Calculated properties

crystal	space group	method	remark	result
CuRh<sub>7</sub>Mn<sub>8</sub>	Pm-3m	r2SCAN+rVV10	-	net moment per formula unit 0.00 μB
Mo<sub>2</sub>W<sub>3</sub>Y<sub>3</sub>O<sub>20</sub>	C2/c	r2SCAN+U	the magnetic order is undecided	magnetic moment 1.00 μB/formula unit
SrCa3Mg4Si8O24	P2	r²SCAN	-	total magnetic moment 0.00 μB per formula unit
InCuFe2S4	I-42m	vdW-DF2	-	magnetic moment 0.00 μB/formula unit
IrMn<sub>4</sub>Nb	F-43m	r²SCAN	-	net magnetic moment 0.00 μB per formula unit
NiCoFe<sub>10</sub>	P-1	HISS	another spin order may be lower	total spin moment 31.34 μB per formula unit
wurtzite MnO	P63mc	r²SCAN	-	net magnetic moment 0.00 μB/formula unit
Ga<sub>3</sub>CdSr	I-4m2	r²SCAN	-	total magnetic moment 0.00 μB per formula unit